DFT results

Compound & Symmetry & Method & Result \\
\hline
FrKScAgCl6 & F-43m & SCAN & volume of the conventional unit cell (40 atoms) 1121 Å³ \\
Ga2ScBN4 & P3m1, #156 & PET-MAD-S 1.6 (machine-learned potential) & unit cell volume 86.93 Å³; number of atoms in the cell 8 \\
ZnSb2Te4 & R-3m, #166 & r²SCAN+rVV10 & unit cell volume (hexagonal axes) 630.2 Å³; number of atoms in the cell 21 \\
Hf2NbAl & Cmcm & MACE-MPA-0 (machine-learned potential) & volume of the unit cell 305.6 Å³; number of atoms in the cell 16 \\
NbTe4Br & C2/c, #15 & r²SCAN+D4 & cell volume V (Z = 4) 747.6 Å³; volume per atom 31.15 Å³ \\
ZrV2B2 & Cmmm & PBE & unit-cell volume (10 atoms) 118.4 Å³ \\
SnPbMgTe3 & P3m1, #156 & BEEF-vdW & volume of the conventional unit cell (6 atoms) 195.7 Å³; volume per atom 32.62 Å³ \\
ScKTe2 & R-3m, #166 & HSE06 & unit cell volume (hexagonal axes) 390.7 Å³; number of formula units Z 3; volume per atom 32.56 Å³ \\
TlNa2PSe4 & I-42m, #121 & SevenNet-l3i5 (machine-learned potential) & unit cell volume 472.5 Å³; number of atoms in the cell 16 \\
CsRbAg2Te2 & P-3m1 & SevenNet-0+D3(BJ) (machine-learned potential) & cell volume V 208.6 Å³; number of formula units Z 1; volume per atom 34.77 Å³ \\
Zn5NaS5I & Pca21, #29 & r²SCANh & cell volume 1064 Å³; number of formula units Z 4; volume per atom 22.17 Å³ \\
InAlNiCo & I4/mmm, #139 & PET-OMat-S (machine-learned potential) & unit-cell volume 219.8 Å³; number of atoms in the cell 16 \\
ferroelectric lithium tantalate & R3c, #161 & r²SCAN+rVV10 & unit cell volume (hexagonal axes, 30 atoms) 312.0 Å³ \\
SrN2 & I4/mmm & PET-MAD-S 1.6 (machine-learned potential) & unit cell volume 91.38 Å³; number of formula units Z 2 \\
In5Zn2Hf4 & P2/m, #10 & PET-OMat-S (machine-learned potential) & volume of the conventional unit cell (Z = 1) 228.9 Å³ \\
NaSbSe2 & Cc, #9 & r²SCAN+rVV10 & volume of the conventional unit cell (16 atoms) 435.0 Å³ \\
Cr4Mo3V2 & P-3m1, #164 & r²SCAN & cell volume 122.3 Å³; number of atoms in the cell 9; volume per atom 13.59 Å³ \\
Ga3Co2Mn & P4/mmm, #123 & PET-OMat-S (machine-learned potential) & cell volume (Z = 1) 74.78 Å³; volume per atom 12.46 Å³ \\
CrBa5N5 & C2/m, #12 & r²SCAN & cell volume 1096 Å³; number of atoms in the cell 44; volume per atom 24.91 Å³ \\
ordered In0.5Ga0.5 & Pm-3m, #221 & RPBE & unit cell volume (2 atoms) 49.94 Å³ \\
HfNiAs & P63/mmc & MS-PBEl & conventional cell volume 92.71 Å³; number of formula units Z 2 \\
AlAg & P213, #198 & EAM (force field) & volume of the unit cell (8 atoms) 140.4 Å³ \\
ordered InSe0.5S0.5 & P-6m2, #187 & PBE+D3(BJ) & conventional cell volume 221.2 Å³; number of atoms in the cell 8 \\
ZnScRbBrCl5 & P1, #1 & HSE06 & unit cell volume (9 atoms) 276.5 Å³ \\